Cs2GeF4Br2 (I4/mmm) was studied in r²SCAN, where its unit cell volume equals 520.6 Å³, its number of formula units Z equals 2 and its volume per atom equals 28.92 Å³. CdZn2Sn3O9 (P3c1) was studied in r²SCAN, where its conventional cell volume (Z = 2) equals 349.5 Å³.